Calculated properties

formula; symmetry; case; method; remark; result; experiment
PNbO4; I41/a; -; DFT (PBEsol); -; enthalpy of formation -2.01 eV per atom; -
C10H16O4S2; P-1, no. 2; -; r2SCAN+rVV10 shifted to the HSE06 gap; -; "long-wavelength limit of the optical refractive index n_∞ 1.69; high-frequency dielectric constant ε_∞ 2.86; refractive index at 589 nm 1.71; static electronic birefringence 0.101; optical anisotropy Δn (589 nm) 0.106; Abbe number 46"; -
mercuric iodide; Cmc21, no. 36; -; r2SCAN+rVV10; -; "energy above the convex hull 0.0 meV per atom; cohesive energy E_c 1.55 eV per atom; ρ_calc 6.41 g/cm^3; spin-orbit-corrected formation energy per atom -0.325 eV per atom"; "density = 6.094 g/cm³ (β (yellow, orthorhombic)), formation enthalpy = -24.6 kcal/mol (yellow, 298 K); HgI2 (P42/nmc): cohesive energy = 1.31 eV per atom (heats of formation)"
ZrTi2MoN2; P2/m; C substituting for N (next to 4 Ti and 2 Zr), 1 in 8; DFT-LDA; doubtful: it includes the strain energy of another functional's geometry; ΔE_sub 3.17 eV; -
SrCoAl2; Cmcm, no. 63; -; r2SCAN meta-GGA; -; DOS within ~0.2 eV of E_F 0.599 states/eV per atom; -
Ca2[B3O4(OH)4]Cl; P21/c; -; r2SCAN meta-GGA; -; "electron mass parallel to the b-axis 0.52 m0; electron mass 8° off the a-axis 0.57 m0; electron m* at 8° relative to the a–b plane normal 0.67 m0"; -
HfPd3In2; Cmmm, no. 65; -; r2SCAN meta-GGA; -; "reflectance (λ = 450 nm) 43 %; reflectance (λ = 550 nm) 55 %; reflectance (λ = 633 nm) 52 %; reflectance (λ = 650 nm) 51 %"; -
Rb3PdO2; P41212, no. 92; -; r2SCAN meta-GGA; -; "modulus of rigidity 11 GPa; Young's modulus 28 GPa"; -
cubic FeCo(110)/tetragonal SrHCl(001) stack; -; -; r2SCAN+rVV10; -; "minimum atom–atom distance between film and substrate 2.46 Å; interfacial dipole 1.06 eV"; -
strontium germanate; P-1, no. 2; -; Boltzmann equation in r2SCAN; -; "proportion of κ_L due to wave-like phonon tunnelling at room temperature (Boltzmann equation, r2SCAN) 16.10 %; lattice thermal conductivity anisotropy κ_max/κ_min at room temperature (r2SCAN) 1.49; smallest principal value of the lattice thermal conductivity tensor at room temperature calculated with the r²SCAN functional 1.72 W/m·K; r2SCAN average phonon linewidth-to-frequency ratio at room temperature 2.5 %; isotropic average of the lattice thermal conductivity tensor at room temperature (Boltzmann transport, r2SCAN meta-GGA) 2.15 W/m·K"; -
YSc2GaN4; Pmmm, no. 47; with the lattice vectors of YSc2InN4; HSE06 hybrid DFT; -; "average distance from each atom to its closest neighbor 2.261 Å; mean distance between the gallium site and the 6 closest atoms 2.257 Å"; -
ZrRhAg2; I4/mmm, no. 139; -; r2SCAN meta-GGA; -; "imaginary part of the dielectric constant due to interband transitions at 3 eV 30; imaginary part of the dielectric constant due to interband transitions at 5 eV 6.3"; -
Cs2NiPu3O12; P-1, no. 2; -; r2SCAN+U; -; "magnitude of m_s(Ni) with SOC 1.64 μB; total spin magnetic moment with spin-orbit coupling 5.81 μB per formula unit"; -
Cd2Zr2Zn; I4/mmm, no. 139; -; DFT (PBEsol); -; "DOS within ~0.2 eV of E_F 0.686 states/eV per atom; isotropically averaged Drude plasma energy 4.516 eV; basal-plane Drude plasma energy ħω_p 5.185 eV; intraband plasma frequency ω_p (E ∥ c) 2.725 eV; orientation-averaged ρλ product 13.48 10⁻¹⁶ Ω m²; in-plane ρ_0 × λ (⊥ c) 10.01 10⁻¹⁶ Ω m²"; -
Ba2PdGa3; Fmmm; -; r2SCAN meta-GGA; -; calculated band gap E_g 0.00 eV; -
La7Co2Bi3; Cmmm, no. 65; -; r2SCAN+rVV10; -; total spin magnetic moment with spin-orbit coupling 0.84 μB per formula unit; -
rhombohedral LaAlO3; R-3c; F on O's site next to N on O's site; r2SCAN meta-GGA; the host may rearrange around F_O–N_O(+2); binding energy of the complex ((F_O–N_O)²⁺ formed from F_O¹⁺ + N_O¹⁺, positive means attraction) -0.16 eV; -
CoNiIr; C2/m, no. 12; -; r2SCAN meta-GGA; -; "electric field gradient asymmetry η at the cobalt nucleus 0.98; absolute value of the nuclear quadrupole coupling constant of cobalt 19.4 MHz; frequency of the uppermost Co NQR line 3.73 MHz; main component V_zz of the EFG tensor at Ni -1.66 ×10²¹ V/m²; electric field gradient asymmetry η at the nickel nucleus 0.57"; -
Au2NiGa; P4/mmm; -; HSE06 hybrid DFT; -; lowest optical phonon frequency at Γ (imaginary shown as negative) 61.55 cm^-1; -
CeCoPa2O8; P2/m, no. 10; -; HSE06 hybrid DFT; -; "calculated E_g (direct) 2.92 eV; calculated E_g (with SOC) 2.79 eV"; -
Co4InGe6; I-42m; -; r2SCAN meta-GGA; -; "Drude plasma frequency 3.31 eV; square root of the mean-square Fermi velocity 3.62 ×10⁵ m/s; bulk resistivity × electron mean free path 18.3 ×10⁻¹⁶ Ω m²; smallest intraband plasma frequency 2.28 eV; highest plasma frequency ω_p in any direction 3.72 eV; ρ_0λ along the best axis 15.3 ×10⁻¹⁶ Ω m²"; -
Ta4W3; P6/mmm; -; r2SCAN meta-GGA; -; volume per atom 17.7 A^3/atom; -
MgRh3In2 (10-10) surface; P-3m1, no. 164; slab thickness = 7.7 Å; HISS; -; calculated band gap E_g 0.00 eV; -
WPd4Ag; Pmmm, no. 47; -; r2SCAN meta-GGA; -; "Re(ε) at 633 nm -4.9; imaginary relative permittivity (2nk) at 633 nm 29"; -